First-principles data

tetragonal MgCN2 (magnesium cyanamide) (I-4m2) by DFT-r2SCAN => formation energy -0.6 eV/atom; vs experiment: MgCN2 (R-3m): formation enthalpy = -61 kcal/mol (298 K)
rhombohedral LiNi3O6 (R3) by DFT-r2SCAN => formation energy -1.1 eV/atom
NbSiSb (P4/nmm) by rev-vdW-DF2 => formation energy -0.4 eV/atom
tetragonal Hf4CN2 (I4/mmm) by DFT-PBEsol => formation energy -1.4 eV/atom
monoclinic KMg2N2 (C2/m) by DFT-r2SCAN => formation energy -0.3 eV/atom
cubic Hg7P4Cl6 (Pa-3) by r2SCAN+rVV10 => formation energy -0.6 eV/atom
ZnCN2 (I-42d) by r2SCAN+rVV10 => formation energy -0.2 eV/atom
tetragonal Mg2NiH4 (magnesium nickel hydride) (P-42m) by DFT-r2SCAN => formation energy -0.2 eV/atom
YSiH (Cmcm) by DFT-r2SCAN => formation energy -0.8 eV/atom
rhombohedral Sc2InAlN4 (R-3m) by DFT-PBE => formation energy -1.3 eV/atom
B1 silver bromide by MACE-MPA-0 (machine-learned potential) => formation energy -0.5 eV/atom; vs experiment: formation enthalpy = -100.4 kJ/mol, or -0.5203 eV/atom (298.15 K)
orthorhombic Ga4PAs3 (Pmm2) by MACE-MPA-0 (machine-learned potential) => formation energy -0.4 eV/atom
GdScBi (I4/mmm) by DFT-r2SCAN => formation energy -0.8 eV/atom
tetragonal NbAg (P4/nmm) by DFT-r2SCAN => formation energy 0.3 eV/atom
rhombohedral PH2Cl3 (R-3) by r2SCAN+D3 => formation energy -0.5 eV/atom
GaBAs2 (R3m) by DFT-r2SCAN => formation energy -0.1 eV/atom